First-principles data

* ZrSiO4 (100) on hexagonal CdS (10-10): r²SCAN+rVV10 separation work 0.42 J/m2, shortest distance across the interface 2.29 Å, dipole-induced potential shift at the interface -1.05 eV
* SrH2 (001) on hexagonal ZnS (10-10) [4H polytype]: r²SCAN+rVV10 separation work 1.15 J/m2, shortest distance across the interface 1.65 Å, dipole-induced potential shift at the interface -2.76 eV
* RbF (100) on monoclinic Al2O3 (100): r²SCAN+rVV10 separation work 0.64 J/m2, shortest distance across the interface 1.88 Å, dipole-induced potential shift at the interface -2.82 eV
* Zn (0001)/B-terminated AlB2 (0001) stack: r²SCAN+rVV10 ideal work of separation (W_sep) 1.30 J/m2, adhesion energy Wad (capped at twice the metal's surface energy) 1.15 J/m2, equilibrium contact angle 0 deg, vertical distance across the interface 2.10 Å
* CuAu (101)/MoSi2 (101) stack: r²SCAN+rVV10 ideal work of separation (W_sep) 2.92 J/m2, adhesion energy Wad (capped at twice the metal's surface energy) 2.81 J/m2, equilibrium contact angle 0 deg, vertical distance across the interface 1.82 Å
* PbSe (110) on tetragonal ZrO2 (100): r²SCAN+rVV10 separation work 0.80 J/m2, shortest distance across the interface 2.31 Å, dipole-induced potential shift at the interface 0.65 eV
* Fm-3m LiBr(100) on I4/mmm Sr3Ti2O7(001): r²SCAN+rVV10 separation work 0.915 J/m2, shortest distance across the interface 2.02 Å, dipole-induced potential shift at the interface 3.07 eV
* trigonal Si3N4 (10-10) on SrTiO3 (100), lattice match 2: r²SCAN+rVV10 separation work 2.01 J/m2, shortest distance across the interface 1.63 Å, dipole-induced potential shift at the interface 3.40 eV
* MnBi (10-10) on Si (110): r²SCAN+rVV10 (remark: this method failed a lab check: work of separation) separation work 1.39 J/m2
* Sr3SnO (110) on TiW (110) [bcc (110)]: r²SCAN+rVV10 separation work 1.26 J/m2, shortest distance across the interface 2.80 Å, contact potential -2.78 eV
* Ru5Si3 (010) on HfN (100): r²SCAN+rVV10 separation work 3.35 J/m2, shortest distance across the interface 2.07 Å, contact potential 2.55 eV
* MgF2 (110) on TiO2 (110) (P4_2/mnm): r²SCAN+rVV10 separation work 1.75 J/m2, shortest distance across the interface 2.04 Å, dipole-induced potential shift at the interface 0.503 eV
* Mg (10-11) on CuPN2 (110): r²SCAN+rVV10 (remark: this method failed a lab check: work of separation) separation work 2.23 J/m2
* cubic GeTe (100) on Cu2CdGeSe4 (001): r²SCAN+rVV10 separation work 0.55 J/m2, shortest distance across the interface 2.83 Å, dipole-induced potential shift at the interface -0.28 eV
* Mg (0001) on V3B4 (112): r²SCAN+rVV10 separation work 2.45 J/m2, shortest distance across the interface 2.27 Å, contact potential -0.91 eV
* ScB2 (10-11) on RbDyO2 (0001): r²SCAN+rVV10 (remark: this method failed a lab check: work of separation) separation work 0.32 J/m2